Sn2SbIn (Fm-3m, no. 225) by PBE → cell volume 449.5 Å³, number of formula units Z 4
Se (Pm-3m) by r²SCAN → cell volume (1 atom) 22.23 Å³
CdIn2SiO6 (R-3, no. 148) by PBEsol → cell volume (hexagonal axes, 30 atoms) 340.7 Å³
RhCu11 (C2/m) by r²SCAN → cell volume 280.3 Å³, number of formula units Z 2, volume per atom 11.68 Å³
ScTi2B6 (P6/mmm, no. 191) by PBEsol → cell volume (9 atoms) 79.32 Å³, volume per atom 8.814 Å³
MgSiNi3 (Pm-3m, no. 221) by LDA → cell volume (5 atoms) 70.23 Å³
Ga6P5As (C2, no. 5) by r²SCAN → cell volume (Z = 2) 495.3 Å³, volume per atom 20.64 Å³
Pb2SnS2Te (P-3m1, no. 164) by PBEsol → cell volume (Z = 1) 164.0 Å³
Mg6MnZnO8 (P4/mmm, no. 123) by PBE+U → cell volume (16 atoms) 159.0 Å³, volume per atom 9.940 Å³
SnHfO3 (R3m, no. 160) by PET-MAD-S 1.6+D3(BJ) (machine-learned potential) → cell volume (hexagonal axes, Z = 3) 214.3 Å³
ZnMn2O4 (I41/amd) by r2SCAN+D4 → cell volume (Z = 4) 307.2 Å³
Ca3Co3Sb4 (I-42d, no. 122) by PBE → cell volume 891.6 Å³, number of formula units Z 4
Rb3AgCr2O8 (P-3m1, no. 164) by vdW-DF-cx → cell volume 238.8 Å³, number of formula units Z 1, volume per atom 17.05 Å³
Ca2H2O2ClBr (P3m1, no. 156) by r2SCAN+SOC → cell volume 132.7 Å³, number of formula units Z 1
fluorite-type platinum dialuminide (Fm-3m, no. 225) by EAM (force field) → cell volume (Z = 4) 202.7 Å³
Sr3YZn4 (P4/mmm, no. 123) by PET-MAD-S 1.6 (machine-learned potential) → cell volume (Z = 1) 217.6 Å³, volume per atom 27.21 Å³